## Cs1 I3 Pb1 (Cmcm), (001)-plane biaxial strain: +1.6%
r²SCAN results
longest Cs bond length in the first coordination shell: 4.066 Å
strain component in the direction normal to (001): -1.128 %